Simulation summary

Formula & Space group & Case & Theory & Remark & Relaxation energy (electron capture at charge 0) [eV] & Mean phonon energy (electron capture at charge 0) [meV] & Lower bound on the Huang Rhys factor (electron capture at charge 0) \\
\hline
NaRhZrO4 & Imma, no. 74 & point defect Rh_Zr & r2SCAN with HSE06 band edges & further charges may be stable; Its formation energy is below zero at every Fermi level, so either the crystal takes up this defect in bulk, or a competing phase that would limit it isn't listed & 0.41 & 65 & 6.3 \\
Ag2W2O7 & P-1, no. 2 & point defect O_i & r2SCAN with HSE06 band edges & - & 0.62 & 49 & 12.8 \\